DFT results

Task: estimate the r2SCAN meta-GGA result for CaHf4N5 (R-3m) (remark: metallic, and in good metals electrons carry most of the heat).
Answer: bulk over shear modulus 1.49, longitudinal sound speed 6.28 km/s, transverse sound speed 3.74 km/s, mean sound speed 4.14 km/s, Debye temperature 537 K and minimum lattice thermal conductivity 1.5 W/(m K)

Task: estimate the r²SCAN + spin-orbit coupling result for positive charge carriers (holes) in chalcopyrite In0.5Al0.5As.
Answer: Seebeck coefficient at 900 K (doping 1e+18 per cm³) 663 μV/K, Seebeck coefficient at 900 K (doping 1e+19 per cm³) 466 μV/K, Seebeck coefficient at 900 K (doping 1e+20 per cm³) 276 μV/K and Seebeck coefficient at 900 K (doping 1e+21 per cm³) 126 μV/K

Task: estimate the r2SCAN meta-GGA result for CrRu4Ga2Al (I4_1/amd).
Answer: energy of formation -0.37 eV/atom

Q: What does r2SCAN meta-GGA give for Rb2HgF5 (C2/c)?
A: The bulk modulus is 30 GPa.